Simulation summary

Al3 Ru2 Ti1 (Pm) was studied in DFT (PBEsol) (remark: without LO-TO splitting), where its ω_max(Γ) equals 435 cm^-1.